According to HSE06 with spin–orbit coupling, positive charge carriers (holes) in zirconium monobromide in R3̄m has a Seebeck coefficient at 900 K and a carrier concentration of 1e+18 cm⁻³ of -1 uV/K, a Seebeck coefficient at 900 K and a carrier concentration of 1e+19 cm⁻³ of 3 uV/K, a Seebeck coefficient at 900 K and a carrier concentration of 1e+20 cm⁻³ of 35 uV/K and a Seebeck coefficient at 900 K and a carrier concentration of 1e+21 cm⁻³ of 44 uV/K.
At the r2SCAN level, Al₂ZnCa₂ in C2/m shows a single-crystal elastic constant C44 of 37.7 GPa, a single-crystal elastic constant C55 of 26.7 GPa, a single-crystal elastic constant C66 of 27.3 GPa, a single-crystal elastic constant C15 of -2.1 GPa, a single-crystal elastic constant C25 of 3.0 GPa and a single-crystal elastic constant C35 of 2.3 GPa.
According to r2SCAN+rVV10, AlCuSrBa in R3m has a worst-axis resistivity scaling figure of merit ρ_0 × λ of 50.3 ×10⁻¹⁶ Ω m² and a transport spin polarization P_t of -6 %.
At the r2SCAN level, the Rh₂ErSi₂(001) surface in I4/mmm (a half-occupied layer of Er termination above Si) shows an isotropic surface stress f (tensile positive) of 0.5 N/m.
At the r2SCAN+rVV10 level, MgBi3 in Imm2 shows an unscreened free-carrier plasma energy ħω_p of 6.04 eV, a lowest principal unscreened plasma frequency of 3.97 eV, a lowest plasmon energy ħω_pl of 13.23 eV, a localized surface plasmon resonance quality factor −ε_1/ε_2 at 633 nm of 0.42, a solar absorptance at zero transmittance of 29 % and a luminous transmittance of a 10 nm thick film of 18 %.
According to r2SCAN+rVV10, ThRb₈O₆ in R3̄ has an atomic volume of 22 Å³ per atom.
According to r2SCAN, RhCuNa₂Cl₆ in R3 (remark: doubtful) has a hole conductivity effective mass (directional harmonic mean) of 8.198 m0.
At the r2SCAN level, Cu₅PtCo in R3m (biaxial ε_∥ = -2.4%, (0001) plane) shows a density of states within about 0.2 eV of the Fermi energy of 0.387 states/eV per atom, a spin polarisation near the Fermi level of -25.26 %, a maximum spin magnetic moment on a single atom of 1.952 μB and a half-trace of the in-plane stress tensor (compression negative) of -11.34 GPa.